{"formula": "β-MgPd3", "sg": "#221", "xc": "PBEsol", "unit-cell volume [Å³]": 59.70, "number of atoms in the cell": 4}
{"formula": "MgCdZr2Zn2", "sg": "Imma", "xc": "SevenNet-l3i5 (machine-learned potential)", "remark": "doubtful: it relaxed to a cell whose proportions differ from the given one's by over 8%", "volume of the unit cell [Å³]": 479.5, "number of formula units Z": 4}
{"formula": "CuZrMoO6", "sg": "#102", "xc": "PBEsol", "cell volume (18 atoms) [Å³]": 205.6}
{"formula": "SiHBr", "sg": "#62", "xc": "r²SCAN+rVV10", "volume of the unit cell (Z = 4) [Å³]": 258.2}
{"formula": "Ga5P2As2Sb", "sg": "#160", "xc": "r²SCANh", "volume of the unit cell (hexagonal axes) [Å³]": 681.9, "number of formula units Z": 3}
{"formula": "CaLaCu3", "sg": "#63", "xc": "r²SCAN", "unit cell volume (Z = 4) [Å³]": 438.0, "volume per atom [Å³]": 21.90}
{"formula": "Ti4In2CO", "sg": "#164", "xc": "r²SCAN", "unit-cell volume [Å³]": 117.4, "number of atoms in the cell": 8}
{"formula": "RbAl3Sb2Te2", "sg": "I-4m2", "xc": "r²SCAN+rVV10", "volume of the conventional unit cell [Å³]": 510.7, "number of atoms in the cell": 16}
{"formula": "CuPS3", "sg": "P42/mnm", "xc": "GAM", "unit-cell volume (20 atoms) [Å³]": 452.4}
{"formula": "α-GeTe", "sg": "R3m", "xc": "PET-OMAD-S (machine-learned potential)", "volume of the unit cell (hexagonal axes) [Å³]": 156.5, "number of formula units Z": 3}
{"formula": "pyrite-type palladium diselenide", "xc": "SG4", "unit-cell volume (Z = 4) [Å³]": 230.5}
{"formula": "ScPd2Zn3", "sg": "#191", "xc": "vdW-DF-C09", "unit cell volume (6 atoms) [Å³]": 93.91}